Computed values

DFT (r2SCAN) gives Rb2PdAs2 in Cmcm a unit cell volume (Z = 4) of 619.2 Å³.

MACE-MPA-0 (machine-learned potential) predicts that Fe5Co6Ga in Immm has a unit cell volume (Z = 2) of 281.6 Å³.

DFT (r2SCAN) gives Ca2NiMoO6 in P21/c a unit cell volume (20 atoms) of 226.4 Å³.

DFT-PBEsol predicts that AuGa in Pnma has a unit cell volume (Z = 4) of 139.0 Å³.

DFT (r2SCAN) gives HfAl8 in I4/mmm a unit cell volume (18 atoms) of 298.2 Å³.

GFN1-xTB (tight binding) gives diamond cubic Si a unit cell volume (8 atoms) of 175.8 Å³.

r2SCAN+D3(BJ) predicts that TiHfSn2S8 in P2/m has a unit cell volume of 264.3 Å³ and a number of formula units Z of 1.

rVV10 gives BSeS in P-1 a unit cell volume (Z = 2) of 135.7 Å³ and a volume per atom of 22.61 Å³.

DFT (r2SCAN) predicts that CuIrF6 in P-1 has a unit cell volume (Z = 1) of 97.12 Å³.

DFT (LDA) gives HgS in P63mc a unit cell volume of 301.6 Å³, a number of atoms in the cell of 12 and a volume per atom of 25.13 Å³.

PET-OMat-S (machine-learned potential) gives TiW2NbO8 in Pmmm (remark: doubtful: it relaxed to a cell whose proportions differ from the given one's by over 8%) a unit cell volume (12 atoms) of 143.8 Å³.

DFT (r2SCAN) predicts that Ba7Sn3O2 in Cmmm has a unit cell volume (24 atoms) of 804.5 Å³.

DFT (r2SCAN) predicts that TaNbCTe in Imm2 has a unit cell volume (Z = 2) of 131.3 Å³.

MS2 predicts that Ti3CuN in P63/mmc has a unit cell volume of 132.5 Å³, a number of atoms in the cell of 10 and a volume per atom of 13.25 Å³.

DFT (r2SCAN) gives MgRe2N4 in P63/mmc a unit cell volume (28 atoms) of 319.2 Å³ and a volume per atom of 11.40 Å³.

MACE-MPA-0 (machine-learned potential) predicts that BiGeTe2 in R-3m has a unit cell volume (hexagonal axes) of 366.3 Å³, a number of atoms in the cell of 12 and a volume per atom of 30.53 Å³.

CHGNet 0.3.0 (machine-learned potential) predicts that B2 TiOs has a unit cell volume of 29.71 Å³, a number of atoms in the cell of 2 and a volume per atom of 14.86 Å³.

DFT (r2SCAN) gives K2Pt in I4/mcm a unit cell volume (12 atoms) of 381.0 Å³.

r2SCAN+SOC gives PdPtLiZn in I4/mmm a unit cell volume of 213.3 Å³ and a number of formula units Z of 4.

PET-OMat-S (machine-learned potential) gives CrAl in Fd-3m a unit cell volume (Z = 8) of 208.8 Å³.

PET-OMat-S (machine-learned potential) predicts that CoSnPb in Ima2 has a unit cell volume (Z = 4) of 239.6 Å³.

DFT (r2SCAN) gives Sc4Fe7Si in P-3m1 a unit cell volume of 175.3 Å³ and a number of formula units Z of 1.

DFT-PBE predicts that HfTi4V2N7 in R3m has a unit cell volume (hexagonal axes) of 405.5 Å³, a number of formula units Z of 3 and a volume per atom of 9.654 Å³.

DFT-PBE gives InGaAl2O6 in R3 a unit cell volume (hexagonal axes, 30 atoms) of 305.9 Å³.